amorphous La-Si-Ti-O (cation ratio La:Si:Ti = 56:35:9) by DFT-r2SCAN (remark: a learned potential made the glass) → calculated E$_{gap}$ (incl. tail states) 3.818 eV
amorphous Y43Si38Al19 oxynitride with 10% N by DFT-HSE06 (remark: a learned potential made the glass) → calculated E$_{gap}$ (incl. tail states) 5.014 eV
amorphous Al-Ta-Si-O (cation ratio Al:Ta:Si = 70:24:6) by DFT-HSE06 (remark: a learned potential made the glass) → calculated E$_{gap}$ (incl. tail states) 5.084 eV
amorphous Si$_{25.9}$Al$_{11.1}$O$_{52.3}$N$_{10.7}$ by DFT-HSE06 (remark: a learned potential made the glass) → calculated E$_{gap}$ (incl. tail states) 4.719 eV
amorphous Y-Al-Si-O (cation ratio Y:Al:Si = 42:32:26) by DFT-HSE06 (remark: a learned potential made the glass) → calculated E$_{gap}$ (incl. tail states) 5.400 eV
amorphous Sr$_{20.5}$Si$_{18.4}$Y$_{3.8}$O$_{45.8}$N$_{11.5}$ by DFT-HSE06 (remark: a learned potential made the glass) → calculated E$_{gap}$ (incl. tail states) 3.947 eV
amorphous Nb$_{2}$O$_{5}$ by DFT-HSE06 (remark: a learned potential made the glass) → calculated tail-to-tail band gap 4.31 eV